Co2Mo4C (space group Fd-3m); DFT-r2SCAN; bulk modulus 285 GPa
C20H23N3O6S2 (space group P1); r²SCAN+rVV10 shifted to the HSE06 gap; calculated onset above band gap 0.12 eV; onset of direct absorption at 10 per μm 2.24 eV; direct absorption at 589 nm 0.00 per μm; efficiency of an ideal solar cell 0.5 μm thick by direct absorption 16.0 %
Sc5O2N3 (space group C2/m); DFT-r2SCAN; density 4.44 g/cm³; energy above competing phases 2 meV/atom; cohesive energy 6.69 eV/atom; states at Fermi level 0.22 per eV per atom
Zn2PtSc (space group Fm-3m); DFT-r2SCAN; absorption of a small sphere in water (400 to 700 nm) 20 μm²/μm³; absorption of a small sphere in water (700 to 1350 nm) 8.5 μm²/μm³
NiB2 (space group Pmmn); DFT (LDA); density of states within about 0.2 eV of the Fermi level 0.354 states/eV per atom
In2BiSbS2 (space group Cm); PET-OMat-S+D3(BJ) (machine-learned potential); highest zone-centre vibration of the computed cell 268.1 cm⁻¹; energy of mixing from InSbS and InBiS in the C2/m structure 0.491 meV/atom
WB2(0001)/Si(111); r²SCAN+rVV10; shortest distance across 2.47 Å
vacancy-ordered double perovskite rubidium hexabromopalladate(IV); r²SCAN+rVV10 shifted to the HSE06 gap; refractive index at long wavelengths 2.33; electronic permittivity 5.44; refractive index at 589 nm 3.14; onset of direct absorption at 1 per μm 1.92 eV; calculated onset above band gap 0.63 eV; onset of direct absorption at 10 per μm 2.14 eV
double perovskite tricalcium tellurate(010) slab, O termination above O and CaO; DFT-r2SCAN; surface energy 1.40 J/m²
Ca5Mo2N7 (space group P-1); DFT-r2SCAN; bulk modulus 85 GPa
CoNiCa2Si4O12 (space group C2); r²SCAN+U shifted to the HSE06 gap; refractive index at long wavelengths 1.72; electronic permittivity 2.97; refractive index at 589 nm 1.74; birefringence at long wavelengths 0.034; birefringence at 589 nm 0.035; Abbe number 63
Mg4Zn2In (space group R-3m); DFT (LDA); density of states within about 0.2 eV of the Fermi level 0.376 states/eV per atom
CaPt4Al6 (space group P-6m2); DFT-r2SCAN; permittivity at 633 nm (ε1) -9.4; permittivity at 633 nm (ε2) 9.8
Heusler GaVRu2; DFT-r2SCAN; colour CIELAB (L*) 85; colour CIELAB (a*) 1; colour CIELAB (b*) -3; colour CIELAB (C*) 3
TiSe2(0001)/Zn2SnO4(101) [spinel (111)]; r²SCAN+rVV10; shortest distance across 2.29 Å; interface dipole 0.399 eV
Pd2Cu3Zn4 (space group C2/m); DFT-r2SCAN; calculated band gap 0.00 eV
ZrTi2C2 (space group R-3m), (0001) surface, ending in Ti over C; DFT-r2SCAN; work function 4.49 eV
In2Cu5 (space group Cccm), keeping the Ag5In2 lattice; r²SCAN-L; calculated band gap 0.00 eV
KNdTe2 (space group R-3m); r²SCAN+rVV10; bulk over shear modulus 1.59; longitudinal sound speed 3.36 km/s; transverse sound speed 1.96 km/s; mean sound speed 2.18 km/s; Debye temperature 195 K; minimum lattice thermal conductivity 0.37 W/(m K)
Ga4ZnNi4Co3 (space group P-3m1); DFT-r2SCAN; density 8.90 g/cm³; energy above competing phases 45 meV/atom; cohesive energy 4.05 eV/atom; states at Fermi level 0.56 per eV per atom
Tl2NaAsO4 (space group P21/m); DFT-r2SCAN; quadrupole coupling size (As) 9.72 MHz; highest NQR line (As) 4.94 MHz
m-MgB12C2; DFT-r2SCAN; energy above hull 0.0 meV/atom; cohesive energy 6.28 eV/atom; density 2.67 g/cm³
InNi2Ti2(212) slab (space group P42/mnm), spin polarization neglected; DFT-r2SCAN; surface energy 1.93 J/m²
PdSr2P3 (space group P21/c); DFT-HSE06; calculated band gap 0.00 eV
Cu2Pt2Ni5 (space group C2/m); DFT-r2SCAN; energy of formation -0.04 eV per atom
Sr2Ca2P2O (space group I4/mmm); DFT-r2SCAN; vibrational free energy (50 K) 36 meV/atom; vibrational free energy (100 K) 33 meV/atom; vibrational free energy (200 K) 16 meV/atom; vibrational free energy (298 K) -11 meV/atom; vibrational free energy (600 K) -136 meV/atom; vibrational free energy (1000 K) -361 meV/atom
TiZrSe2Te2 (space group P-3m1); r²SCAN+D3(BJ); density 5.801 g/cm³; mean distance to the nearest neighbour 2.727 Å; lattice constant a 3.769 Å; lattice constant c 12.85 Å; mean distance from the Ti site to its 6 nearest neighbours 2.765 Å
tetragonal magnesium manganese(III) oxide, evaluated at temperature T = 600 K; r²SCAN+U; lattice thermal conductivity within one 100 nm grain (a) 7.9 W/(m K); lattice thermal conductivity within one 100 nm grain (b) 7.9 W/(m K); lattice thermal conductivity within one 100 nm grain (c) 3.7 W/(m K)
CuRuLa2 (space group Fm-3m); DFT-r2SCAN; plasma frequency 4.72 eV; rms Fermi velocity 5.57 ×10⁵ m/s; resistivity times mean free path 12.6 ×10⁻¹⁶ Ω m²
Hf3GeO8 (space group I-42m); HSE06+BSE; binding energy of the lowest direct exciton 0.591 eV; energy of the lowest bright exciton 5.983 eV; refractive index at 589 nm with excitons 2.160
Sc2Mg2Cu2AuZn (space group P-4m2); DFT-r2SCAN; interband ε2 (3 eV) 9.4; interband ε2 (5 eV) 8.3
Pd3Ge (space group Pm-3m), keeping the Pd3Sn lattice; DFT-HSE06; lowest optical phonon at the zone centre (negative if imaginary) -70.70 cm⁻¹